Compound  Symmetry  Method  Remark  Result
chalcopyrite CdSnAs₂  -  PET-OMat-S+D3(BJ) (machine-learned potential)  -  volume of the unit cell 454.0 Å³; number of formula units Z 4; volume per atom 28.37 Å³
Cd(OH)2  Cm  r²SCAN  -  volume of the unit cell (20 atoms) 199.6 Å³
MgCr2O4  Fd-3m  vdW-DF2  -  volume of the unit cell (56 atoms) 616.6 Å³
FeSb  P6₃/mmc  GGA-PBEsol  doubtful  volume of the unit cell 65.73 Å³; number of atoms in the cell 4